formula & space group & functional & result \\
\hline
Al5P3As2 & I-4m2 & r²SCAN & volume of the unit cell (20 atoms) 429.0 Å³ \\
Bi6AuBa2 & Fm-3m & r2SCAN+rVV10 & unit cell volume 1203 Å³; number of formula units Z 4 \\
PtIr2Cu & P4/mmm & r2SCAN+rVV10 & unit cell volume 55.36 Å³; number of atoms in the cell 4; volume per atom 13.84 Å³ \\
LaAl3 & Pmmn & GGA-PBEsol & volume of the conventional unit cell (Z = 2) 172.2 Å³; volume per atom 21.53 Å³ \\
FeNi4Li3O8 & P-1 & r2SCAN+U & unit cell volume 140.5 Å³; number of atoms in the cell 16 \\
GaIn2YN4 & I4/mmm & GGA-PBEsol & conventional cell volume 197.8 Å³; number of formula units Z 2 \\
Cs2Te5 & Cmcm & r2SCAN+rVV10 & unit-cell volume (28 atoms) 1168 Å³ \\
FeCaSrO3Cl & P4/nmm & r²SCAN & unit cell volume (Z = 2) 212.9 Å³; volume per atom 15.21 Å³ \\